Simulation summary

CdSnP₂ (R3m); GGA-PBEsol; volume of the unit cell (hexagonal axes): 303.8 Å³; number of atoms in the cell: 12
Tl₂ScInSe₄ (P2/m); r2SCAN+rVV10; volume of the unit cell (8 atoms): 210.2 Å³
ScAlP₂ (P3m1); DFT-LDA; volume of the unit cell (Z = 1): 89.52 Å³
TiW2NbC4 (Pmm2); MACE-MPA-0 (machine-learned potential); volume of the unit cell (8 atoms): 84.40 Å³; volume per atom: 10.55 Å³
K3Au2Br5 (I4/mmm); MACE-MPA-0 (machine-learned potential); volume of the unit cell: 630.0 Å³; number of formula units Z: 2
SrPtSn2Ge (I4mm); HSE; volume of the unit cell: 240.8 Å³; number of formula units Z: 2
LiCoMnO₄ (Imma); PBE+U; volume of the unit cell: 269.4 Å³; number of formula units Z: 4
CuOsF6 (P-1); r2SCAN+U; volume of the unit cell: 100.7 Å³; number of formula units Z: 1; volume per atom: 12.59 Å³
Mg₃Zn₂CdSe₃Te₃ (Cm); GGA-PBEsol; volume of the unit cell: 676.6 Å³; number of atoms in the cell: 24; volume per atom: 28.19 Å³
CaClAt (P4/nmm); PET-MAD-S 1.6+D3(BJ) (machine-learned potential); volume of the unit cell: 180.9 Å³; number of atoms in the cell: 6; volume per atom: 30.14 Å³
defect chalcopyrite ZnIn₂Se₄; PET-OMAD-S (machine-learned potential); volume of the unit cell (Z = 2): 370.3 Å³
Zr₂SnC MAX phase; r2SCAN+rVV10; volume of the unit cell: 143.4 Å³; number of atoms in the cell: 8
Mn₃S₄ (Fd-3m); MACE-MPA-0 (machine-learned potential); volume of the unit cell (56 atoms): 953.6 Å³
L1₁-ordered PtCu; r²SCAN; volume of the unit cell (hexagonal axes): 82.20 Å³; number of atoms in the cell: 6
ordered Hg₀.₈Cd₀.₂Te (I-4m2); DFT-LDA; volume of the unit cell: 669.1 Å³; number of atoms in the cell: 20; volume per atom: 33.46 Å³
HfZrO4 (P21/c); MACE-MPA-0 (machine-learned potential); volume of the unit cell (12 atoms): 156.4 Å³
In3Al2GaSb6 (P31m); r²SCAN; volume of the unit cell: 385.6 Å³; number of formula units Z: 1
In (Pm-3m); PET-OMAD-S (machine-learned potential); volume of the unit cell (1 atom): 27.40 Å³; volume per atom: 27.40 Å³
Mn₂Co (I4/mmm); r²SCAN; volume of the unit cell: 75.30 Å³; number of formula units Z: 2
Ag₄PdAuSn₂ (Pm); SevenNet-l3i5 (machine-learned potential); volume of the unit cell: 150.9 Å³; number of atoms in the cell: 8
MnAg₂AuS₄ (I-42m); MACE-MPA-0 (machine-learned potential) (remark: doubtful: it relaxed to a cell whose proportions differ from the given one's by over 8%); volume of the unit cell: 355.6 Å³; number of atoms in the cell: 16
Ag2HgSiTe4 (I-42m); r²SCAN; volume of the unit cell (Z = 2): 505.7 Å³
MgPb₅ (I4/m); r²SCAN; volume of the unit cell: 374.6 Å³; number of atoms in the cell: 12
Co₇Al₂ (P-3m1); HSE (remark: doubtful); volume of the unit cell (Z = 1): 107.6 Å³